First-principles data

| crystal | symmetry | method | plasma frequency [eV] | rms Fermi velocity [×10⁵ m/s] | resistivity times mean free path [×10⁻¹⁶ Ω m²] | lowest plasma frequency [eV] | highest plasma frequency [eV] | resistivity times mean free path along best axis [×10⁻¹⁶ Ω m²] |
|---|---|---|---|---|---|---|---|---|
| hexagonal PbCuDy | P6_3/mmc | DFT (r2SCAN) | 3.09 | 5.35 | 29.7 | 2.22 | 3.45 | 25.8 |
| orthorhombic ZnIrFe | Cmcm | DFT (r2SCAN) | 2.80 | 3.00 | 20.6 | 2.32 | 3.55 | 13.7 |
| orthorhombic In2CoY | Cmcm | DFT (r2SCAN) | 2.96 | 3.41 | 21.1 | 2.03 | 4.08 | 11.7 |
| Ta4Nb3Zn | P4/mmm | DFT (r2SCAN) | 5.66 | 4.36 | 7.13 | 3.48 | 6.48 | 5.56 |
| BaAgAl | P21/c | DFT (r2SCAN) | 2.25 | 4.01 | 40.6 | 2.00 | 2.65 | 31.4 |
| monoclinic Ag2Mg3Sr4 | C2/m | DFT (r2SCAN) | 3.30 | 4.44 | 22.2 | 2.86 | 3.81 | 17.8 |
| monoclinic Ru2Sc3Si4 | C2/m | DFT (r2SCAN) | 2.94 | 3.37 | 20.5 | 2.18 | 3.26 | 15.9 |
| orthorhombic InAu6Pd5 | Cmmm | DFT (r2SCAN) | 5.63 | 7.35 | 12.4 | 5.62 | 5.65 | 12.0 |